{"compound": "triclinic C14H16Ag2N6O8", "space_group": "P-1", "system": "at a pressure of 2 GPa", "method": "HSE06+D3(BJ)", "calculated band gap [eV]": 4.1}
{"compound": "tetragonal Fe7CoN2", "space_group": "I4/mmm", "method": "DFT-PBEsol", "calculated band gap [eV]": 0.0}
{"compound": "SrLa2ZrO6", "space_group": "R3", "method": "hybrid DFT (HSE06)", "calculated band gap [eV]": 5.7}
{"compound": "tetragonal ZrNi2Si2", "space_group": "I4/mmm", "system": "+2.4% (001) biaxial strain, out-of-plane dimension fixed", "method": "hybrid DFT (HSE06)", "calculated band gap [eV]": 0.0}